{"compound": "Ni2AgSn", "space_group": "Ama2, no. 40", "method": "DFT (r2SCAN)", "cell volume V (16 atoms) [Å³]": 232.4}
{"compound": "CuZnCl3", "space_group": "Cmc21, no. 36", "method": "r2SCAN+D3(BJ)", "conventional cell volume [Å³]": 427.0, "number of atoms in the cell": 20, "volume per atom [Å³]": 21.35}